DFT results

Boltzmann equation in PET-MAD, on a structure that the potential relaxed and DFT didn't predicts that yttrium niobium sulfide (YNb3S6) (R32) (temperature: 300) has a relative coherence contribution to the lattice thermal conductivity at 300 K (BTE, machine-learned potential) of 1 %, a fractional four-phonon scattering rate Γ_4/Γ_tot of heat-carrying phonons at 300 K from the Boltzmann transport equation (BTE) using an ML interatomic potential of 6 % and a MFP below which phonons contribute 50% of κ_lat at 300 K (ML potential, BTE) of 63.3 nm.
Boltzmann equation in PET-MAD, on a structure that the potential relaxed and DFT didn't predicts that BaTeS3 (Pnma) (temperature: 300) has a relative coherence contribution to the lattice thermal conductivity at 300 K (BTE, machine-learned potential) of 31 %, a fractional four-phonon scattering rate Γ_4/Γ_tot of heat-carrying phonons at 300 K from the Boltzmann transport equation (BTE) using an ML interatomic potential of 15 % and a MFP below which phonons contribute 50% of κ_lat at 300 K (ML potential, BTE) of 3.8 nm.